Calculations on Au5SnGe in P4/mmm with r2SCAN yield an elastic constant (C11) of 125 GPa, an elastic constant (C12) of 88.4 GPa, an elastic constant (C13) of 98.9 GPa, an elastic constant (C33) of 142 GPa, an elastic constant (C44) of 11.2 GPa and an elastic constant (C66) of 2.3 GPa.
Calculations on Sc2Zn2In in Cmmm with r2SCAN yield an elastic constant (C44) of 47.8 GPa, an elastic constant (C55) of 54.5 GPa and an elastic constant (C66) of 62.0 GPa.
With r2SCAN, we obtain for La2YAl2 in Immm an elastic constant (C11) of 104 GPa, an elastic constant (C12) of 30.0 GPa, an elastic constant (C13) of 34.0 GPa, an elastic constant (C22) of 117 GPa, an elastic constant (C23) of 33.8 GPa and an elastic constant (C33) of 50.6 GPa.
With r2SCAN, we obtain for Sr8Fe3N8 in C2/m an elastic constant (C11) of 98.4 GPa, an elastic constant (C12) of 39.4 GPa, an elastic constant (C13) of 36.9 GPa, an elastic constant (C22) of 147 GPa, an elastic constant (C23) of 44.1 GPa and an elastic constant (C33) of 120 GPa.
Calculations on Zr2AsPS2 in Imm2 with r2SCAN yield an elastic constant (C11) of 180 GPa, an elastic constant (C12) of 68.8 GPa, an elastic constant (C13) of 45.8 GPa, an elastic constant (C22) of 199 GPa, an elastic constant (C23) of 61.3 GPa and an elastic constant (C33) of 314 GPa.
Calculations on ZnMnF4 in Pnc2 with r2SCAN+U yield an elastic constant (C44) of 42.9 GPa, an elastic constant (C55) of 23.3 GPa and an elastic constant (C66) of 38.8 GPa.
Calculations on YAsS4 in P-1 with r2SCAN+rVV10 yield an elastic constant (C44) of 7.2 GPa, an elastic constant (C55) of 11.4 GPa, an elastic constant (C66) of 16.2 GPa, an elastic constant (C14) of 3.9 GPa, an elastic constant (C15) of -6.0 GPa and an elastic constant (C16) of -13.7 GPa.
With r2SCAN, we obtain for MgCrRh2 in P4/mmm an elastic constant (C11) of 222 GPa, an elastic constant (C12) of 139 GPa, an elastic constant (C13) of 113 GPa, an elastic constant (C33) of 219 GPa, an elastic constant (C44) of 104 GPa and an elastic constant (C66) of 106 GPa.
Calculations on Mg3Si9B36C in R3m with r2SCAN yield an elastic constant (C11) of 386 GPa, an elastic constant (C12) of 85.4 GPa, an elastic constant (C13) of 59.8 GPa, an elastic constant (C33) of 348 GPa, an elastic constant (C44) of 102 GPa and an elastic constant (C14) of -15.0 GPa.
Calculations on Cs2PoBr6 in Fm-3m with r2SCAN+rVV10 yield an elastic constant (C11) of 23.2 GPa, an elastic constant (C12) of 11.2 GPa and an elastic constant (C44) of 10.5 GPa.
Calculations on RuRhAl2 in P4/mmm with r2SCAN yield an elastic constant (C11) of 391 GPa, an elastic constant (C12) of 135 GPa, an elastic constant (C13) of 133 GPa, an elastic constant (C33) of 386 GPa, an elastic constant (C44) of 129 GPa and an elastic constant (C66) of 133 GPa.
With r2SCAN+rVV10, we obtain for BiGaSe3 in P21/m (remark: elastically unstable) an elastic constant (C46) of 1.5 GPa.